Simulation summary

r²SCAN+rVV10 predicts that smirnite (Bi₂O₅Te) has a theoretical electronic band gap Eg in the nonpolar reference state of 2.08 eV.